{"compound": "In4HgAs4Se", "space_group": "No. 160", "system": "under +1.5% shear between [0001] and [1-100]", "method": "vdW-DF2", "ΔE vs. the undeformed cell [meV/atom]": 0.345, "τ_shear [GPa]": 0.226}
{"compound": "niobium arsenide (NbAs)", "space_group": "No. 109", "system": "biaxial ε∥ = -1%, (110) plane", "method": "r²SCAN+rVV10", "ΔE vs. the undeformed cell [meV/atom]": 4.560, "⟨σ∥⟩ (tension positive) [GPa]": -4.081}
{"compound": "boron phosphide (BP)", "space_group": "No. 187", "system": "ε = -3% along [1-100], all other strain components zero", "method": "GFN1-xTB (tight binding)", "ΔE vs. the undeformed cell [meV/atom]": 19.39, "uniaxial stress (tension positive) [GPa]": -13.38}
{"compound": "BiAlGaSb", "space_group": "No. 9", "system": "under +3% shear between [001] and [010]", "method": "DFT (PBEsol)", "ΔE vs. the undeformed cell [meV/atom]": 2.322, "τ_shear [GPa]": 0.837}
{"compound": "ZrAg2Cl6", "space_group": "No. 148", "system": "biaxial ε∥ = +1%, (0001) plane", "method": "r²SCAN+rVV10", "ΔE vs. the undeformed cell [meV/atom]": 0.572, "⟨σ∥⟩ (tension positive) [GPa]": 0.384}
{"compound": "Sb2InSn", "space_group": "No. 123", "system": "biaxial ε∥ = -1%, (001) plane", "method": "r²SCAN+D3(BJ)", "remark": "doubtful", "ΔE vs. the undeformed cell [meV/atom]": 2.712}
{"compound": "Li14P2N6O3", "space_group": "No. 147", "system": "biaxial ε∥ = +2.4%, (0001) plane", "method": "DFT (PBEsol)", "ΔE vs. the undeformed cell [meV/atom]": 5.251, "⟨σ∥⟩ (tension positive) [GPa]": 4.224}
{"compound": "B5PAs3Sb", "space_group": "No. 160", "system": "biaxial ε∥ = +3%, (10-10) plane", "method": "MACE-MPA-0 (machine-learned potential)", "ΔE vs. the undeformed cell [meV/atom]": 21.59, "⟨σ∥⟩ (tension positive) [GPa]": 7.625}
{"compound": "TiSc4O8", "space_group": "No. 12", "system": "biaxial ε∥ = -1.5%, (010) plane", "method": "rigid-ion Morse (force field)", "remark": "doubtful: it relaxed to a cell whose proportions differ from the given one's by over 8%", "ΔE vs. the undeformed cell [meV/atom]": 4.540, "⟨σ∥⟩ (tension positive) [GPa]": -3.632}
{"compound": "Ag3Ni4Co", "space_group": "No. 99", "system": "biaxially strained by +3% in the (100) plane, cell otherwise fixed", "method": "EAM (force field)", "ΔE vs. the undeformed cell [meV/atom]": 18.47, "⟨σ∥⟩ (tension positive) [GPa]": 6.736}
{"compound": "NiAs-type MgTe", "space_group": "P63/mmc", "system": "+3% shear strain between [1-100] and [11-20]", "method": "BEEF-vdW", "ΔE vs. the undeformed cell [meV/atom]": 1.550, "τ_shear [GPa]": 0.612}
{"compound": "Al2InNP2", "space_group": "No. 119", "system": "under uniaxial strain of -1.5% in the [001] direction", "method": "MACE-MPA-0 (machine-learned potential)", "ΔE vs. the undeformed cell [meV/atom]": 0.817, "uniaxial stress (tension positive) [GPa]": -0.975}
{"compound": "RhSrBaH5", "space_group": "No. 44", "system": "under uniaxial strain of +2.4% in the [100] direction", "method": "hybrid DFT (HSE06)", "ΔE vs. the undeformed cell [meV/atom]": 1.105, "uniaxial stress (tension positive) [GPa]": 1.118}
{"compound": "gamma-silicon nitride", "system": "under uniaxial strain of -1.6% in the [110] direction", "method": "DFT (PBEsol)", "ΔE vs. the undeformed cell [meV/atom]": 4.370, "uniaxial stress (tension positive) [GPa]": -10.46}
{"compound": "K2AgIrCl6", "space_group": "P-3m1", "system": "-0.5% uniaxial strain along [1-100]", "method": "DFT (r2SCAN)", "ΔE vs. the undeformed cell [meV/atom]": 0.054, "uniaxial stress (tension positive) [GPa]": -0.124}
{"compound": "BeBa2N2", "space_group": "No. 139", "system": "under uniaxial strain of -1.5% in the [100] direction", "method": "DFT (PBEsol)", "ΔE vs. the undeformed cell [meV/atom]": 1.298, "uniaxial stress (tension positive) [GPa]": -1.320}
{"compound": "L12 TiPd3", "space_group": "Pm-3m", "system": "+1.2% biaxial strain in the (111) plane", "method": "MEAM (force field)", "ΔE vs. the undeformed cell [meV/atom]": 3.644, "⟨σ∥⟩ (tension positive) [GPa]": 3.161}
{"compound": "Tl3AsS3", "space_group": "No. 160", "system": "biaxial ε∥ = -1.6%, (0001) plane", "method": "vdW-DF-cx", "ΔE vs. the undeformed cell [meV/atom]": 1.864, "⟨σ∥⟩ (tension positive) [GPa]": -0.733}